## Ba3GaO (Pnma)
r2SCAN+rVV10 results
energy above hull: 0.0 meV/atom
cohesive energy: 3.87 eV/atom
states at Fermi level: 0.85 per eV per atom
unenhanced Sommerfeld coefficient: 10.00 mJ/(mol K²)
density: 5.32 g/cm³

## Tl2Cu3(AsF6)F6 (R-3m)
r2SCAN+rVV10 results
energy above hull: 69 meV/atom
cohesive energy: 3.70 eV/atom
states at Fermi level: 0.39 per eV per atom
unenhanced Sommerfeld coefficient: 16.4 mJ/(mol K²)
density: 5.37 g/cm³
formation energy with spin-orbit coupling: -1.962 eV/atom

## Co4 Ge1 Mn4 Si3 (Pm)
r2SCAN meta-GGA results
energy above hull: 19 meV/atom
cohesive energy: 4.54 eV/atom
states at Fermi level: 0.17 per eV per atom
unenhanced Sommerfeld coefficient: 4.9 mJ/(mol K²)
density: 6.92 g/cm³

## Al1 Fe6 Ta5 (Immm)
r2SCAN meta-GGA results
energy above hull: 64 meV/atom
cohesive energy: 6.05 eV/atom
states at Fermi level: 0.62 per eV per atom
unenhanced Sommerfeld coefficient: 17.5 mJ/(mol K²)
density: 12.58 g/cm³
formation energy with spin-orbit coupling: -0.113 eV/atom

## Al1 Nb2 Te4 (P21/c)
r2SCAN+rVV10 results
energy above hull: 0.0 meV/atom
cohesive energy: 4.48 eV/atom
states at Fermi level: 0.37 per eV per atom
unenhanced Sommerfeld coefficient: 6.02 mJ/(mol K²)
density: 6.45 g/cm³
formation energy with spin-orbit coupling: -0.577 eV/atom

## Mn1 Rh1 Te1 (F-43m)
r2SCAN meta-GGA results
energy above hull: 31 meV/atom
cohesive energy: 4.10 eV/atom
states at Fermi level: 0.43 per eV per atom
unenhanced Sommerfeld coefficient: 3.06 mJ/(mol K²)
density: 8.20 g/cm³
formation energy with spin-orbit coupling: -0.439 eV/atom

## Hf2 Ru1 V3 (R-3m)
r2SCAN meta-GGA results
energy above hull: 0.0 meV/atom
cohesive energy: 5.84 eV/atom
states at Fermi level: 0.78 per eV per atom
unenhanced Sommerfeld coefficient: 11.04 mJ/(mol K²)
density: 10.51 g/cm³
formation energy with spin-orbit coupling: -0.338 eV/atom

## Cs2 Mg1 Te6 U2 (C2/m)
r2SCAN+rVV10 results
energy above hull: 47 meV/atom
cohesive energy: 3.88 eV/atom
states at Fermi level: 0.16 per eV per atom
unenhanced Sommerfeld coefficient: 4.3 mJ/(mol K²)
density: 5.62 g/cm³
formation energy with spin-orbit coupling: -1.119 eV/atom